Calculated properties

We ran r2SCAN on BPdSc in Pmmm, orthorhombic and found that its bulk modulus is 155 GPa.